{"formula": "Ta2O5", "sg": "C2/m", "case": "+1% biaxial strain in the (100) plane", "xc": "DFT-r2SCAN", "largest Ta–ligand distance in the first coordination shell [Å]": 2.081, "lattice strain Δd/d0 of the (100) planes [%]": -0.552}